First-principles data

Crystal, Symmetry, Functional, Average interband dielectric loss factor ε″ over the 800–2500 nm band
RuScZr2, "Imm2, orthorhombic", DFT-r2SCAN, 37
Bi2LaPd, "P4/nmm, tetragonal", r2SCAN+rVV10, 34
Ti2GaAl6, C2/m, DFT-r2SCAN, 46
Hf5IrZn4, "P4/mmm, tetragonal", DFT-r2SCAN, 30
In3PtRh2Y3, "P-62m, hexagonal", DFT-r2SCAN, 39
Fe2MnV, "P4/mmm, tetragonal", DFT-r2SCAN, 44
RhSnZr, "P-62m, hexagonal", DFT-r2SCAN, 19
IrLa4STe2, "P2/m, monoclinic", r2SCAN+rVV10, 11